First-principles data

According to VASP (PBEsol), B-decorated Re Σ7(213̄0) boundary (2 solute atoms) has a specific grain-boundary energy of -0.065 J/m^2, an interfacial work of separation of 6.51 J/m^2 and a solute embrittlement potency (EP) of -1.10 eV per solute.